Simulation summary

At the r²SCAN with the gap of HSE06, with independent particles level, CaBe2N2 (I4/mcm) shows a highest principal refractive index at 1310 nm of 2.17.